DFT results

1. amorphous Zr2Al2O7, H_i center, site-averaged, E_F at the VBM, chemical potential referenced to molecular H2: DFT-HSE06 (remark: this method failed its lab check; a learned potential made the glass; the carrier often lies away from the defect) formation energy (charge 0) 1.41 eV
2. amorphous ZnSnO3, N_O center, arithmetic mean over sites, Fermi level at E_V, with respect to molecular N2 and molecular O2: DFT-HSE06 (remark: this method failed its lab check; a learned potential made the glass) formation energy (charge +1) 2.90 eV, formation energy (charge 0) 4.50 eV, formation energy (charge -1) 6.26 eV